Computed values

r2SCAN run on Pr3InO (Pm-3m) finished: average Bader charge of Pr = 1.11 e, average Bader charge of In = -1.82 e, average Bader charge of O = -1.52 e